DFT results

Q: What does PET-OMat-S (machine-learned potential) give for Mn2SbBi (P-6m2)?
A: The unit-cell volume (4 atoms) is 87.98 Å³.

Q: What does PET-OMAD-S (machine-learned potential) give for BaMg2Au (Cmcm)?
A: The cell volume V (16 atoms) is 434.9 Å³.

Q: What does SevenNet-l3i5 (machine-learned potential) give for CoNiPt2 (P-1)?
A: The cell volume is 107.4 Å³, the number of atoms in the cell is 8 and the volume per atom is 13.42 Å³.

Q: What does AM05 give for ZrTiPt (P4/nmm, #129)?
A: The conventional cell volume (6 atoms) is 104.7 Å³ and the volume per atom is 17.45 Å³.

Task: estimate the BLYP+D3 result for Ga3AsSb2 (P3m1, #156).
Answer: unit-cell volume 344.3 Å³ and number of atoms in the cell 12

Task: estimate the DFT-PBE result for SiC (P3m1, #156).
Answer: volume of the conventional unit cell (Z = 5) 105.0 Å³

Task: estimate the DFT (r2SCAN) result for BiBO3 (P2_1/c, #14).
Answer: unit-cell volume 261.6 Å³ and number of atoms in the cell 20

Task: estimate the DFT (r2SCAN) result for Ag6MnSe4 (I-42m).
Answer: unit cell volume (Z = 2) 465.3 Å³